TaCu5Al4 in P4/mmm, on the lattice of TaCo5Al4
functional: rMGGAC
mean density of states in a window of roughly ±0.2 eV centred on EF: 0.207 states/eV per atom

TiV2C in Cmcm
functional: HSE06
mean density of states in a window of roughly ±0.2 eV centred on EF: 0.463 states/eV per atom
polycrystalline shear modulus in the Voigt-Reuss-Hill approximation: 124.5 GPa
aggregate Young's modulus Y (VRH): 318.5 GPa
polycrystalline Poisson's ratio ν (Hill average): 0.279
longitudinal acoustic velocity (polycrystalline average): 8.261 km s⁻¹
speed of sound (shear waves, polycrystal): 4.572 km s⁻¹

Rh₄Zn₃As in I4/mmm, #139
functional: optB86b-vdW
mean density of states in a window of roughly ±0.2 eV centred on EF: 0.271 states/eV per atom

Fe₇Mn in Pmmm, #47
functional: r²SCAN
mean density of states in a window of roughly ±0.2 eV centred on EF: 0.762 states/eV per atom
degree of spin polarisation around EF: -64.68 %
polycrystalline shear modulus in the Voigt-Reuss-Hill approximation: 66.39 GPa
aggregate Young's modulus Y (VRH): 174.2 GPa
largest single-site spin moment (m_max): 3.425 μ_B
polycrystalline Poisson's ratio ν (Hill average): 0.312

PdAg4Zn5 in P4/mmm
functional: PBEsol
mean density of states in a window of roughly ±0.2 eV centred on EF: 0.298 states/eV per atom

FeAlSi₂ in Cmcm, #63, under uniaxial strain of +1.5% in the [001] direction
functional: LDA
mean density of states in a window of roughly ±0.2 eV centred on EF: 0.368 states/eV per atom

NbRuIrCo in Pmmm, at 3 GPa
functional: r²SCAN
mean density of states in a window of roughly ±0.2 eV centred on EF: 0.766 states/eV per atom
average Fermi velocity: 4.323 10⁵ m/s

VB2, (10-11) film, about 8 Å thick, with Ta for the outermost V
functional: mBEEF
mean density of states in a window of roughly ±0.2 eV centred on EF: 0.274 states/eV per atom